{"compound": "LaNi7Pt24", "space_group": "Pm-3m, no. 221", "method": "r²SCAN", "unit-cell volume [Å³]": 479.0, "number of atoms in the cell": 32}
{"compound": "MoO3", "space_group": "P6/mmm", "method": "r2SCAN+rVV10", "volume of the conventional unit cell (Z = 3) [Å³]": 177.7}